Simulation summary

| compound | space group | theory | result |
|---|---|---|---|
| CPNCl2 | P21 | r2SCAN+D4 | unit cell volume (Z = 2) 238.2 Å³; volume per atom 23.82 Å³ |
| SrAgGe | R32 | r²SCAN | unit cell volume (hexagonal axes, Z = 9) 665.8 Å³; volume per atom 24.66 Å³ |
| AuAg3O6 | P1, No. 1 | GGA-PBEsol | cell volume 125.6 Å³; number of formula units Z 1 |
| W2Ta2O11 | R-3m, No. 166 | r2SCAN+D3(BJ) | unit cell volume (hexagonal axes, 45 atoms) 694.9 Å³ |
| TlZn3PAs2 | P-6m2, No. 187 | GGA-PBEsol | cell volume 147.5 Å³; number of atoms in the cell 7; volume per atom 21.08 Å³ |
| GaInO3 | Cm, No. 8 | GGA-PBEsol | volume of the conventional unit cell (Z = 4) 240.7 Å³ |
| GaCu2ScO4 | P-3m1, No. 164 | MACE-MPA-0 (machine-learned potential) | conventional cell volume (Z = 1) 99.36 Å³; volume per atom 12.42 Å³ |
| V2Ti3Si3 | P6_3/mcm, No. 193 | r²SCAN | volume of the unit cell 228.1 Å³; number of formula units Z 2; volume per atom 14.26 Å³ |
| RhGaSiO5 | Pnnm, No. 58 | r²SCAN | cell volume V (32 atoms) 377.0 Å³ |
| Sc3Zr2Sn3B | P63/mcm | GGA-PBE | volume of the conventional unit cell 378.4 Å³; number of formula units Z 2 |
| SnGe | C2/m, No. 12 | PET-OMat-S (machine-learned potential) | cell volume V 190.9 Å³; number of formula units Z 4 |
| SrBa | P-6m2, No. 187 | r²SCAN | unit-cell volume (2 atoms) 123.3 Å³ |